Calculated properties

With AM05, we obtain for Pt₅Fe [P4/mmm, tetragonal] (↑↑↓ spin order) a magnetization M of 0.15 μB/atom.
Calculations on LaSb₃Te₇Se₂ [C222₁, orthorhombic] with r2SCAN yield a magnetization M of 0.00 μB/atom.
With r2SCAN+U, we obtain for Co₂O₅P [C2/c, monoclinic] a magnetization M of 0.00 μB/atom.
With r2SCAN+rVV10, we obtain for NaHoCl4 [P2/c] (remark: 4f moments left out) a magnetization M of 0.00 μB/atom.
Calculations on Sc₂La₂Ge₂H [I4/mmm, tetragonal] with r2SCAN yield a magnetization M of 0.37 μB/atom.
With r2SCAN, we obtain for CrOSe [C2/m] a magnetization M of 0.00 μB/atom.
Calculations on a (001) film of GdP (about 8 Å thick, with Y for the outermost Gd) with HSE06 yield a magnetization M of 1.16 μB/atom.
With r2SCAN+U, we obtain for Fe₈CoZn₃O₁₆ [P-4m2, tetragonal] a magnetization M of 0.00 μB/atom.
Calculations on ZnRhNiTa [F-43m, cubic] with r2SCAN yield a magnetization M of 0.00 μB/atom.
Calculations on Ni₁₂MnSb₃ [P4/mmm, tetragonal] with r2SCAN yield a magnetization M of 0.41 μB/atom.
With r2SCAN, we obtain for γ1-Cr5Al8 [I-43m] a magnetization M of 0.00 μB/atom.
With r2SCAN+rVV10, we obtain for CoYCsS₃ [Cmcm, orthorhombic] a magnetization M of 0.00 μB/atom.
Calculations on In₂CoY [P2/m, monoclinic] with r2SCAN (remark: the magnetic order is undecided) yield a magnetization M of 0.43 μB/atom.
With r2SCAN+U+rVV10, we obtain for K2NiCl4 [I4/mmm] a magnetization M of 0.00 μB/atom.
With vdW-DF3-opt2, we obtain for Rb2Zn2O3 [P21/c] a magnetization M of 0.00 μB/atom.
With r2SCAN+U, we obtain for V₄Al₂O₉ [C2/c, monoclinic] a magnetization M of 0.00 μB/atom.